Computed values

- LuYO3 (P3m1): MACE-MPA-0 (machine-learned potential) unit cell volume (5 atoms) 66.34 Å³